First-principles data

Compound, Symmetry, System, Theory, Result
Ra2EuMoO6, Fm-3m, -, DFT-r2SCAN, spontaneous magnetization 0.51 T; DOS spin polarization at E_F 100 %
Pd6 W1 Zn1, P4/mmm, -, DFT-r2SCAN, bare intraband plasma frequency ħω_p 2.55 eV; minimum unscreened plasma energy over polarizations 1.84 eV; ħω of the lowest plasmon 21.78 eV; solar-weighted absorptance of an optically thick sample 36 %; luminous transmittance T_lum for a 10 nm thin film 10 %; spectral width of the indefinite-permittivity range 0.00 eV
Cd3 Hg1 Te4, I-42m, -, "the study of doping limits (r²SCAN+rVV10, against HSE06's band edges)", "upper limit of the Fermi level under n-type doping, measured down from the CBM -0.10 eV; p-type doping limit relative to the valence band maximum -0.22 eV"
tetragonal KN3, I4/mcm, -, DFT-HSE06, calculated energy gap 5.52 eV
Ra2SrS3, Immm, -, DFT-PBEsol, total (electronic + ionic) dielectric constant 15.6
Au1 Ni1 Sn4, P4/mmm, -, DFT-PBEsol, "near-Fermi-level density of states (DOS, window half-width ≈ 0.4 eV) 0.452 states/eV per atom"
K2TaSBr5, I4mm, -, PET-OMat-S+D3(BJ) (machine-learned potential), minimum optical phonon frequency ω_min at the Γ point (imaginary modes negative) -30.03 cm^-1
Co1 Ir3(11-20), R-3m, d_slab = 8.0 Å, DFT (LDA), calculated energy gap 0.00 eV
Au1 Ca3 Ga3, C2/m, -, DFT-r2SCAN, enthalpy of formation -0.62 eV atom⁻¹
Au2 Ca2 La1, P4/mbm, -, DFT-r2SCAN, partial DOS of Ca 3d states at E_F per eV and Ca atom 0.40; partial DOS of La 5d states at E_F per eV and La atom 1.45; partial DOS of La 4f states at E_F per eV and La atom 0.11; partial DOS of Au 5d states at E_F per eV and Au atom 0.046
Ba3 Mn1 O9 Ti2, P63mc, T = 600 K, r²SCAN+U, lattice thermal conductivity κ_L in the a direction 2.7 W/(m·K); b-direction phonon thermal conductivity k_ph 2.7 W/(m·K); lattice thermal conductivity κ_l in the c direction 2.9 W/(m·K)
As1 H1 Sr1, P21/m, -, DFT-HSE06, average volume per atom 22.4 Å³ per atom